Computed values

We ran r²SCAN on Zn2CrN3 (No. 36) and found that its vibrational entropy (50 K) is 6.6 J/(mol K), its vibrational entropy (100 K) is 28.2 J/(mol K), its vibrational entropy (200 K) is 75.0 J/(mol K), its vibrational entropy (298 K) is 115.2 J/(mol K), its vibrational entropy (600 K) is 204.0 J/(mol K) and its vibrational entropy (1000 K) is 276.6 J/(mol K). We ran PBEsol+DMFT on SrRhGe3 (No. 107) and found that its electronic heat capacity coefficient γ is 4.185 mJ/(mol K²). We ran r²SCAN on ordered Sr0.5Ca1.5Ge (No. 26) and found that its vibrational entropy (50 K) is 14.1 J/(mol K), its vibrational entropy (100 K) is 43.2 J/(mol K), its vibrational entropy (200 K) is 86.7 J/(mol K), its vibrational entropy (298 K) is 114.9 J/(mol K), its vibrational entropy (600 K) is 166.2 J/(mol K) and its vibrational entropy (1000 K) is 204.0 J/(mol K). When Mo3CrB4 (No. 44) is calculated with r²SCAN, the energy above hull is 12 meV/atom, the cohesive energy is 6.13 eV/atom, the states at Fermi level is 0.32 per eV per atom, the unenhanced Sommerfeld coefficient is 6.08 mJ/(mol K²) and the density is 8.02 g/cm³.